First-principles data

Formula & Space group & Functional & Result \\
\hline
NbW$_3$S$_2$Se$_6$ & P3m1 & rev-vdW-DF2 & unit-cell volume (12 atoms) 242.0 Å³ \\
Ag2BrCl3 & R-3m & r2SCAN & conventional cell volume (hexagonal axes) 454.1 Å³; number of formula units Z 3 \\
ZrBr$_2$Cl$_2$ & Cmmm & HSE06+D3 & conventional cell volume (Z = 2) 282.0 Å³ \\
Nb$_2$TiWC$_4$ & P3m1 & r2SCAN+SOC & cell volume V (Z = 1) 101.9 Å³ \\